First-principles data

Crystal & Space group & Method & E(VB) − E(VB−1) [eV] \\
\hline
Zn2P4O12·8H2O & P-1 & r²SCAN & 0.01 \\
Ba3Sr2CaS6 & C2/m & r2SCAN+rVV10 & 0.00 \\
Na2Tl2PtO6 & No. 12 & r²SCAN & 0.00 \\
KAgClF & P63mc & r2SCAN+rVV10 & 0.00 \\
Tl4PbTe3 & No. 140 & r2SCAN+rVV10 & 0.66 \\
Rb3AgNp2O9 & No. 164 & r²SCAN & 0.00 \\
Li2Mg2(SO4)3 & Pbcn & r²SCAN & 0.00 \\
HgZr4S8 & No. 166 & r2SCAN+rVV10 & 1.26 \\
KMg2ReN4 & No. 31 & r²SCAN & 0.03 \\
SbSe2 & Cm & r2SCAN+rVV10 & 0.47 \\
NaHg2IO6 & No. 148 & r²SCAN & 0.00 \\
Ba3TiAs4 & Pnma & r2SCAN+rVV10 & 0.09 \\
NaAgBe2Cl6 & No. 15 & r²SCAN & 0.00 \\
C4H12N2O13Sr2 & No. 2 & r2SCAN+rVV10 & 0.05 \\
Ba2H2O & No. 72 & r2SCAN+rVV10 & 0.06 \\
LiHfF5 & No. 15 & r²SCAN & 0.00 \\
Rb4BiF & Cmcm & r2SCAN+rVV10 & 0.13 \\
Ba2NbO3N & No. 71 & r²SCAN & 0.81 \\
TlAlF4 & No. 15 & r²SCAN & 0.00 \\
Sr2YInTe5 & Cmc21 & r2SCAN+rVV10 & 0.00 \\
SbOF3 & Imma & r2SCAN+rVV10 & 0.45 \\
B18H16S2 & No. 14 & r2SCAN+rVV10 & 0.00 \\
Na2CeGeSe4 & No. 10 & r2SCAN+rVV10 & 0.82 \\
CsRbPbCl4 & No. 107 & r2SCAN+rVV10 & 1.56 \\
Cs2LiSmBr6 & No. 225 & r2SCAN+rVV10 & 0.00 \\
LiBaYO3 & Cmcm & r²SCAN & 0.00 \\
K2Mg2BiSb & No. 99 & r2SCAN+rVV10 & 0.00 \\
TlTbCdCl6 & No. 163 & r2SCAN+rVV10 & 0.33 \\
MgAl6O10 & No. 8 & r²SCAN & 0.49 \\
RbPbAuS2 & No. 67 & r2SCAN+rVV10 & 0.74 \\
Na3HoI6 & C2 & r2SCAN+rVV10 & 0.00 \\
(BBrCl2)(BCl3) & Pm & r2SCAN+rVV10 & 0.36 \\